First-principles data

Q: What does HSE06 + SOC give for holes in orthorhombic O$_{4}$S$_{3}$Y$_{4}$ (Amm2)?
A: The Seebeck coefficient S at T = 900 K and doping concentration 1e+18 cm⁻³ is 668 uV/K, the Seebeck coefficient S at T = 900 K and doping concentration 1e+19 cm⁻³ is 470 uV/K, the Seebeck coefficient S at T = 900 K and doping concentration 1e+20 cm⁻³ is 277 uV/K and the Seebeck coefficient S at T = 900 K and doping concentration 1e+21 cm⁻³ is 115 uV/K.

Q: What does r2SCAN meta-GGA give for triclinic ordered Hf$_{0.25}$Zr$_{0.75}$O$_{2}$ (P1)?
A: The distance to the convex hull is 18 meV per atom, the cohesive energy per atom is 7.59 eV per atom, the mass per unit volume is 7.09 g cm⁻³ and the formation energy with SOC is -3.738 eV per atom.

Task: estimate the r2SCAN meta-GGA result for trigonal C$_{2}$ScSn$_{2}$Zr$_{3}$ (P3m1).
Answer: high-energy cut-off of the phonon spectrum 70 meV

Task: estimate the r2SCAN meta-GGA result for tetragonal Ga$_{3}$MgRh$_{4}$Sr$_{2}$ (P$\bar{4}$m2).
Answer: average volume per atom 19.3 A^3/atom

Q: What does r2SCAN+rVV10 give for tetragonal BaTiO$_{3}$ (110) (distorted by relaxation)/IrO$_{2}$ (100) (remark: this method missed its lab check)?
A: The ion-clamped dielectric constant of the film's bulk crystal perpendicular to the film plane is 5.81.

Task: estimate the r2SCAN+rVV10 result for monoclinic FeHfS$_{5}$Zr (C2/m).
Answer: mass per unit volume 4.63 g cm⁻³, energy above the convex hull of competing phases 69 meV per atom, cohesive energy per atom 5.54 eV per atom and DOS at E$_{F}$ 0.27 per eV per atom

Task: estimate the PET-OMat-S (machine-learned potential) result for Zr2GeC MAX phase (P63/mmc) (remark: without LO-TO splitting).
Answer: highest-frequency Γ mode without LO–TO splitting 548 cm^-1

Task: estimate the PET-OMAD-S (machine-learned potential) result for Sc4IrAg2Zn (R-3m) (remark: without LO-TO splitting).
Answer: highest-frequency Γ mode without LO–TO splitting 243 cm^-1

Q: What does r2SCAN with HSE06 band edges give for the $\mathrm{Li_{Hg}}$ defect in rhombohedral ordered Mg$_{0.5}$Hg$_{0.5}$O (R$\bar{3}$m) (remark: further charges may be stable)?
A: The (0/-) defect level above the top of the valence band is 1.16 eV and the (0/-) defect level below the bottom of the conduction band is 2.05 eV.

Q: What does PET-OMat-S (machine-learned potential) give for tetragonal ordered AlP$_{0.25}$As$_{0.5}$Sb$_{0.25}$ (P$\bar{4}$m2) (at the lattice parameters of Ga$_{4}$PAs$_{2}$Sb)?
A: The lowest zone-center optical phonon frequency (negative if imaginary) is 66.01 cm^-1.

Task: estimate the r2SCAN+rVV10 result for Pd$_{5}$B$_{2}$ (201)/Ba$_{3}$As$_{2}$O$_{8}$ (01$\bar{1}$2).
Answer: shortest film–substrate distance 1.43 Å and dipole potential step across the interface 1.97 eV

Task: estimate the r2SCAN meta-GGA result for orthorhombic Cu$_{10}$MgSr (Pmmm).
Answer: Sr 4d contribution to N(E$_{F}$) in states per eV per Sr atom 0.42 and Cu 3d contribution to N(E$_{F}$) in states per eV per Cu atom 0.083

Task: estimate the r2SCAN meta-GGA result for Ir2Al5 (P63/mmc).
Answer: reflectivity (450 nm) 41 %, reflectivity (550 nm) 48 %, reflectivity (633 nm) 48 % and reflectivity (650 nm) 47 %

Task: estimate the r2SCAN meta-GGA result for hexagonal GaMn$_{6}$ScSn$_{5}$ (P$\bar{6}$m2).
Answer: largest sphere-integrated spin magnetic moment 3.57 μB and energy change from the most favourable altermagnetic order to the most favourable competing order -53 meV per magnetic atom

Q: What does r2SCAN+rVV10 give for triclinic C$_{6}$H$_{3}$N$_{2}$SBr (P$\bar{1}$)?
A: The bandgap pressure coefficient α$_{P}$ is -94.7 meV/GPa, the calculated band-gap deformation potential dE_g/d ln V is 1.13 eV, the calculated volume deformation potential of the minimum direct band gap is 1.01 eV and the bulk modulus is 11.9 GPa.

Q: What does a learned potential give for amorphous Ga$_{15}$Ge$_{5}$Sb$_{9}$S$_{71}$ (at.%)?
A: The ρ$_{mass}$ is 3.035 g cm⁻³ and the number of atoms per unit volume is 38.225 atoms/nm³.

Q: What does r2SCAN meta-GGA give for NaAlSiO4 (P21/m)?
A: The magnetic moment is 0.00 μB per atom.

Q: What does r2SCAN+rVV10 give for monoclinic Cl$_{4}$F$_{2}$TiTl$_{2}$ (C2/m)?
A: The number of electrons in occupied 6s states per Tl atom is 1.9, the centroid of the occupied Tl 6s PDOS (E$_{VBM}$ = 0) is -2.44 eV, the number of electrons in occupied 6p states per Tl atom is 0.5, the centroid of the occupied Tl 6p PDOS (E$_{VBM}$ = 0) is -2.46 eV, the number of electrons in occupied 3d states per Ti atom is 2.0 and the centroid of the occupied Ti 3d PDOS (E$_{VBM}$ = 0) is -3.33 eV.

Q: What does r2SCAN meta-GGA give for orthorhombic Cu$_{3}$La$_{2}$Sn (Fmmm)?
A: The average volume per atom is 23.3 A^3/atom.

Task: estimate the HSE06 + SOC result for KTiPSe5 (C2/m).
Answer: undoped Seebeck coefficient along the best-conducting direction at 900 K -656 uV/K, Seebeck coeff. (intrinsic, 2nd most conductive direction, 900 K) 991 uV/K and Seebeck coeff. (intrinsic, 3rd most conductive direction, 900 K) 284 uV/K

Q: What does TM give for the $\mathrm{Rb_{Ba}}$ defect in trigonal BaLaSi$_{2}$Zn$_{2}$ (P$\bar{3}$m1) (doped with 25% rubidium)?
A: The average DOS within approximately ±0.4 eV of the Fermi level is 0.454 states/eV per atom.

Q: What does r2SCAN+rVV10 give for P-6m2 WN(10-12) on P63mc MoN(10-10)?
A: The shortest film–substrate distance is 1.88 Å.

Q: What does r2SCAN meta-GGA give for hexagonal B$_{3}$Pd$_{7}$ (P6$_{3}$mc)?
A: The shear modulus G is 56.1 GPa, the E is 153 GPa, the lateral contraction ratio ν is 0.36, the mass per unit volume is 10.5 g cm⁻³, the bulk modulus is 188 GPa and the A$_{U}$ is 0.16.

Task: estimate the r2SCAN meta-GGA result for orthorhombic MnSi$_{2}$Ti (Pbam).
Answer: calculated energy band gap 0.00 eV

Task: estimate the r2SCAN meta-GGA result for the (001) orthorhombic AlMgPt surface (Pnma) (terminated by Mg over Pt).
Answer: vacuum work function 3.94 eV

Q: What does r2SCAN+rVV10 give for C16H18O2S (P21)?
A: The calculated minimum direct band gap is 3.40 eV.

Q: What does EAM (force field) give for cubic Ni$_{7}$Ta (Fm$\bar{3}$m) (+3% axial strain along [110] at fixed cross-section)?
A: The strain-induced change in total energy is 9.668 meV per atom and the uniaxial stress (tension positive) is 8.394 GPa.

Q: What does r2SCAN+rVV10 give for monoclinic Ba$_{2}$S$_{6}$SmU (P2$_{1}$/c)?
A: The E$_{form}$ is -2.22 eV per atom.

Q: What does r2SCAN meta-GGA give for Hf4Ru3Ir (I4/mmm)?
A: The minimum Hf–Ru interatomic distance is 2.80 Å and the minimum Hf–Ir interatomic distance is 2.81 Å.

Q: What does r2SCAN meta-GGA give for monoclinic C$_{2}$O$_{12}$P$_{2}$Sn$_{4}$ (P2$_{1}$/c)?
A: The electron effective mass m$_{e}$* along the a direction is 4.7 m_0.

Q: What does r2SCAN+U give for monoclinic MnNd$_{2}$NiO$_{6}$ (P2$_{1}$/c) (calculated at 300 K)?
A: The lattice thermal conductivity is 6.1 W/(m·K), the κ$_{lat}$ without phonon-isotope scattering is 6.1 W/(m·K), the lattice thermal conductivity κ$_{L}$ for 100 nm grains is 3.7 W/(m·K), the lattice component of thermal diffusivity is 2.1 mm²/s, the constant-volume volumetric heat capacity ρc_v is 2.85 MJ/(m³ K) and the heat-capacity-weighted anharmonic phonon linewidth as a percentage of frequency is 2.0.

Task: estimate the r2SCAN meta-GGA result for cubic PdYZn$_{4}$ (F$\bar{4}$3m).
Answer: average Y Bader charge 1.64 e, average Pd Bader charge -0.71 e and average Zn Bader charge -0.23 e